TaMn2B4 (Immm); r2SCAN; phonon cutoff frequency: 823 1/cm; phonon band centre: 450 1/cm; Debye temperature from the mean phonon frequency: 864 K; widest phononic band gap: 120 1/cm; E_ZPE: 83.8 meV atom⁻¹; constant-volume specific heat capacity at 298 K: 0.353 J/(g K)
orthorhombic Gd2TiO5; r2SCAN; phonon cutoff frequency: 868 1/cm; highest zone-center longitudinal optical phonon frequency: 868 1/cm; phonon band centre: 339 1/cm; Debye temperature from the mean phonon frequency: 650 K; widest phononic band gap: 61 1/cm; E_ZPE: 63.0 meV atom⁻¹
Li3BS3 (No. 62); r2SCAN; phonon cutoff frequency: 865 1/cm; highest zone-center longitudinal optical phonon frequency: 864 1/cm; phonon band centre: 318 1/cm; Debye temperature from the mean phonon frequency: 610 K; widest phononic band gap: 312 1/cm; E_ZPE: 59.2 meV atom⁻¹
potassium platinum bromide K2PtBr4 (No. 123); r2SCAN+rVV10; phonon cutoff frequency: 233 1/cm; highest zone-center longitudinal optical phonon frequency: 233 1/cm; phonon band centre: 112 1/cm; Debye temperature from the mean phonon frequency: 214 K; widest phononic band gap: 29 1/cm; E_ZPE: 20.7 meV atom⁻¹
Sr2TeF2 (No. 139); r2SCAN; phonon cutoff frequency: 364 1/cm; highest zone-center longitudinal optical phonon frequency: 363 1/cm; phonon band centre: 167 1/cm; Debye temperature from the mean phonon frequency: 320 K; widest phononic band gap: 23 1/cm; E_ZPE: 31.0 meV atom⁻¹
lanthanum gold antimonide LaAuSb (No. 194); r2SCAN+rVV10 (remark: may be too low, without LO-TO splitting); phonon cutoff frequency: 155 1/cm